DFT results

- SnPdCa in P-62m: DFT (PBE) cell volume 206.0 Å³, number of formula units Z 3, volume per atom 22.89 Å³
- Ba3O2Te in Cmcm: r2SCAN+rVV10 cell volume 708.5 Å³, number of formula units Z 4
- wurtzite GaAs in P63mc: DFT (PBE) cell volume 94.87 Å³, number of formula units Z 2
- NiOsZr6 in I4/mmm: MACE-MPA-0 (machine-learned potential) cell volume 322.4 Å³, number of formula units Z 2